DFT results

When ZrBaSi2O7 (C2, No. 5) is calculated with HSE06+BSE, the lowest direct exciton binding energy is 1.388 eV, the energy of the lowest optically active exciton is 5.099 eV and the refractive index at 589 nm including excitonic effects is 1.929.

We ran HSE06+BSE on ordered CaAl0.5Ga0.5TaO5 (C2, No. 5) and found that its lowest direct exciton binding energy is 0.822 eV, its energy of the lowest optically active exciton is 4.735 eV and its refractive index at 589 nm including excitonic effects is 2.062.

We ran G0W0+BSE on PbCsGeO3F (P-6m2, No. 187) and found that its lowest direct exciton binding energy is 1.016 eV, its energy of the lowest optically active exciton is 4.315 eV and its refractive index at 589 nm including excitonic effects is 2.003.

When SbB3O6 (C2, No. 5) is calculated with HSE06+BSE, the lowest direct exciton binding energy is 0.936 eV, the energy of the lowest optically active exciton is 4.881 eV and the refractive index at 589 nm including excitonic effects is 1.973.